Computed values

Task: estimate the r²SCAN+rVV10 result for LiHS (space group Ama2).
Answer: cell volume 185.0 Å³ and number of formula units Z 4

Task: estimate the r²SCAN result for orthorhombic Ru$_5$NiGe$_3$Si$_3$ (space group Imm2).
Answer: cell volume (24 atoms) 309.6 Å³ and volume per atom 12.90 Å³

Q: What does HSE06 give for trigonal MoInO$_4$ (space group P-3m1)?
A: The cell volume is 224.5 Å³ and the number of atoms in the cell is 12.

Task: estimate the r²SCAN+rVV10 result for triclinic C$_6$H$_{11}$NO$_2$ (space group P-1).
Answer: cell volume 299.2 Å³ and number of formula units Z 2

Q: What does r²SCAN give for orthorhombic AgBiPdS$_3$ (space group P2$_1$2$_1$2$_1$)?
A: The cell volume is 529.2 Å³ and the number of formula units Z is 4.

Q: What does PBEsol give for rhombohedral Ta$_4$VC$_5$ (space group R-3m)?
A: The cell volume (hexagonal axes) is 315.9 Å³ and the number of atoms in the cell is 30.

Task: estimate the PBEsol result for rhombohedral IrCo$_4$ (space group R-3m).
Answer: cell volume (hexagonal axes) 171.6 Å³ and number of formula units Z 3

Task: estimate the r²SCAN result for monoclinic Y$_4$GaAu$_3$ (space group Cm).
Answer: cell volume 380.8 Å³ and number of atoms in the cell 16

Q: What does PBEsol give for orthorhombic Ba$_2$Pd$_3$O$_5$ (space group Cmmm)?
A: The cell volume (Z = 2) is 311.7 Å³ and the volume per atom is 15.58 Å³.

Q: What does SevenNet-0 (machine-learned potential) give for tetragonal NbPt$_2$Co (space group P4/mmm)?
A: The cell volume is 60.07 Å³ and the number of formula units Z is 1.

Q: What does TM give for AgCuAl6 (space group Fm-3m)?
A: The cell volume (Z = 4) is 492.6 Å³.

Q: What does r²SCAN give for tetragonal Pt$_2$SeS (space group P4/mmm)?
A: The cell volume is 67.99 Å³, the number of atoms in the cell is 4 and the volume per atom is 17.00 Å³.